Computed values

Crystal, Space group, Functional, Result
SrBe2N2, I4/mcm, r²SCAN, distance between the nearest beryllium and nitrogen atoms 1.62 Å; distance between the nearest strontium and nitrogen atoms 2.81 Å
Mg2 O8 Pt3, "C2/m, monoclinic", r²SCAN, distance between the nearest magnesium and oxygen atoms 1.96 Å; distance between the nearest platinum and oxygen atoms 1.99 Å